First-principles data

According to r2SCAN meta-GGA, crystalline Ta3Mo on amorphous ZrO2 with 2 O/nm² between them (remark: a learned potential made the glass; this method failed its lab check) has an effective metal work function of 3.607 eV.
According to r2SCAN meta-GGA, crystalline TaZrN2/a-Al2O3, with 7 O/nm² at the interface (remark: a learned potential made the glass; this method failed its lab check) has an effective metal work function of 4.732 eV.